Simulation summary

According to r²SCAN+rVV10, YTlSe2 (No. 194) has a unit cell volume (16 atoms) of 456.8 Å³.
According to PBEsol, Cs2TeCl4I2 (No. 139) has a unit cell volume of 644.3 Å³ and a number of atoms in the cell of 18.
According to r2SCAN, SnFe4Hf3 (No. 166) has a unit cell volume (hexagonal axes) of 359.3 Å³, a number of formula units Z of 3 and a volume per atom of 14.97 Å³.
At the PBEsol level, ZnMg3O4 (No. 221) shows a unit cell volume (8 atoms) of 75.67 Å³.
At the PET-OMAD-S (machine-learned potential) level, Pb4SnS4Te (R3m) shows a unit cell volume (hexagonal axes) of 801.7 Å³ and a number of formula units Z of 3.
At the r²SCAN+U level, PuMgPb2O6 (No. 14) shows a unit cell volume (Z = 2) of 281.4 Å³.
At the PBEsol0+SOC level, Ba4SbCl5 (No. 71) shows a unit cell volume of 735.4 Å³ and a number of atoms in the cell of 20.
According to MACE-MPA-0 (machine-learned potential), AlIn3O6 (No. 8) has a unit cell volume of 250.5 Å³ and a number of formula units Z of 2.
According to r2SCAN, BiMnBaF (No. 129) has a unit cell volume (Z = 2) of 205.1 Å³.
According to PBEsol, B4As3N (No. 215) has a unit cell volume of 91.34 Å³, a number of formula units Z of 1 and a volume per atom of 11.42 Å³.
At the PBEsol level, Hf3TeSSe4 (No. 8) shows a unit cell volume (18 atoms) of 455.2 Å³.
At the PET-MAD-S 1.6 (machine-learned potential) level, HfPdCu (I4mm) shows a unit cell volume of 95.77 Å³ and a number of atoms in the cell of 6.
At the r²SCAN+rVV10 level, Cs2SeBr4Cl2 (I4/mmm) shows a unit cell volume of 585.2 Å³ and a number of atoms in the cell of 18.
According to PBEsol, AlSc5Y2N8 (No. 123) has a unit cell volume of 187.5 Å³ and a number of atoms in the cell of 16.
At the r²SCAN+rVV10 level, In11Ni9RbCs (No. 160) shows a unit cell volume (hexagonal axes, Z = 3) of 1383 Å³.
According to PBE, CdMnTe2 (P4/mmm) (remark: not the ground state) has a unit cell volume of 108.5 Å³ and a number of formula units Z of 1.
At the PBE level, AgMgBaN (No. 216) shows a unit cell volume (16 atoms) of 351.5 Å³.
At the LDA level, SnGe3 (No. 8) shows a unit cell volume of 196.6 Å³, a number of formula units Z of 2 and a volume per atom of 24.58 Å³.
According to TPSS, InZnScY (No. 216) has a unit cell volume of 356.9 Å³, a number of formula units Z of 4 and a volume per atom of 22.31 Å³.
At the r²SCAN+rVV10 level, NiLaSrO4 (No. 107) shows a unit cell volume of 178.8 Å³ and a number of formula units Z of 2.
At the PBEsol level, TlAgCs2Cl5F (No. 107) shows a unit cell volume (20 atoms) of 541.3 Å³ and a volume per atom of 27.06 Å³.
According to PBEsol, Fe2PdNi (P3m1) has a unit cell volume of 48.47 Å³ and a number of formula units Z of 1.
According to r2SCAN, CaSbO2I (P21/m) has a unit cell volume (Z = 2) of 222.3 Å³.
At the r2SCAN level, NiAs-type NbS shows a unit cell volume of 62.39 Å³, a number of atoms in the cell of 4 and a volume per atom of 15.60 Å³.